Calculated properties

[PBEsol+DMFT] TiAl3 (P63/mmc): electronic heat capacity coefficient = 7.712 mJ/(mol K²)
[PBEsol+DMFT] rhombohedral hafnium titanium molybdenum nitride HfTi2Mo2N5 (R3m, no. 160): electronic heat capacity coefficient = 12.27 mJ/(mol K²)
[PBEsol+DMFT] monoclinic intermetallic IrNi5 (C2/m, no. 12): electronic heat capacity coefficient = 43.326 mJ/(mol K²)
[PBEsol+DMFT] rhombohedral intermetallic Hf2CrMn3 (R-3m, no. 166): electronic heat capacity coefficient = 35.586 mJ/(mol K²)
[PBEsol+DMFT] tetragonal intermetallic MnFe2Ni (P4/mmm, no. 123), (001) biaxial strain, ε_∥ = +1.6%, ε_⊥ = 0: electronic heat capacity coefficient = 48.16 mJ/(mol K²)
[PBEsol+DMFT] orthorhombic intermetallic V3Ru (Immm, no. 71): electronic heat capacity coefficient = 8.016 mJ/(mol K²)
[PBEsol+DMFT] rhombohedral intermetallic YFe2NiGa4 (R-3m, no. 166): electronic heat capacity coefficient = 36.552 mJ/(mol K²)
[PBEsol+DMFT] barium cobalt silicide BaCo2Si2, slab model of the (101) surface, ~11 Å thick, indexed on the ordered crystal's axes, outermost Si replaced by Pb: electronic heat capacity coefficient = 10.000 mJ/(mol K²)
[PBEsol+DMFT] tetragonal intermetallic TiCu4 (I4/m, no. 87): electronic heat capacity coefficient = 7.045 mJ/(mol K²)
[PBEsol+DMFT] tetragonal intermetallic TiVW2 (P4/mmm, no. 123): electronic heat capacity coefficient = 13.696 mJ/(mol K²)
[PBEsol+DMFT] VMn2Ga (Fm-3m): electronic heat capacity coefficient = 45.64 mJ/(mol K²)
[PBEsol+DMFT] tetragonal intermetallic Mg2Ru2Sn(100) surface (P4/mbm, no. 127), 6.6 Å thick: electronic heat capacity coefficient = 28.595 mJ/(mol K²)